We ran r2SCAN on RhCoMg$_2$As$_2$ [Ibam, no. 72] (remark: metallic, and in good metals electrons carry most of the heat) and found that its bulk over shear modulus is 1.93, its longitudinal sound speed is 5.26 km/s, its transverse sound speed is 2.91 km/s, its mean sound speed is 3.25 km/s, its Debye temperature is 382 K and its minimum lattice thermal conductivity is 0.96 W/(m K).